formula & theory & remark & result \\
\hline
SrPd$_{5}$(0001) (P6/mmm)/SrIn$_{2}$P$_{2}$(0001) (P6$_{3}$/mmc) interface & r2SCAN+rVV10 & this method failed a lab check: work of separation & work of separation 3.05 J/m² \\
CuRhO$_{2}$(01$\bar{1}$2) (R$\bar{3}$m)/MgO(100) (Fm$\bar{3}$m) interface & r2SCAN+rVV10 & - & work of separation 1.93 J/m²; shortest distance across 1.97 Å; interface dipole 1.48 eV \\
Rh(110) (Fm$\bar{3}$m)/SnSe$_{2}$(0001) (P$\bar{3}$m1) interface & r2SCAN+rVV10 & this method failed a lab check: work of separation & work of separation 2.54 J/m² \\
R-3 CaPtF6(01-12) on R-3m Sr3V2O8(0001) & r2SCAN+rVV10 & - & work of separation 0.608 J/m²; shortest distance across 2.27 Å; interface dipole 2.41 eV \\
BaMoO$_{4}$(001) (I4$_{1}$/a)/NaYS$_{2}$(10$\bar{1}$4) (R$\bar{3}$m) interface & r2SCAN+rVV10 & - & work of separation 0.872 J/m²; shortest distance across 2.31 Å; interface dipole -0.481 eV \\
Al$_{2}$O$_{3}$(01$\bar{1}$2) (R$\bar{3}$c)/YAlO$_{3}$(110) (Pnma) interface & r2SCAN+rVV10 & - & work of separation 2.30 J/m²; shortest distance across 1.77 Å; interface dipole 1.04 eV \\
Co(0001) on B2O3(01−11) (trigonal boria structure) & r2SCAN+rVV10 & this method failed a lab check: a work of adhesion's change between two substrates & work of separation 0.61 J/m²; work of adhesion (at most twice the metal's surface energy) 0.61 J/m²; contact angle 140 degrees \\
F-43m ZnS(110) on I-4 ZnAl2Se4(100) & r2SCAN+rVV10 & - & work of separation 0.220 J/m²; shortest distance across 2.39 Å; interface dipole -0.589 eV \\
Ti(0001) (P6$_{3}$/mmc)/YScO$_{3}$(100) (Pnma) interface & r2SCAN+rVV10 & this method failed a lab check: work of separation & work of separation 2.42 J/m² \\
NbGe$_{2}$(10$\bar{1}$0) (P6$_{2}$22)/SiGe(110) (F$\bar{4}$3m) interface & r2SCAN+rVV10 & this method failed a lab check: work of separation & work of separation 2.19 J/m² \\
YB$_{12}$(111) (Fm$\bar{3}$m)/Ru(0001) (P6$_{3}$/mmc) interface & r2SCAN+rVV10 & - & work of separation 6.09 J/m²; shortest distance across 2.21 Å; contact potential 0.710 eV \\
P42/n Nb3Si(110) on Im-3m W(110) & r2SCAN+rVV10 & - & work of separation 5.73 J/m²; shortest distance across 2.60 Å; contact potential -0.64 eV \\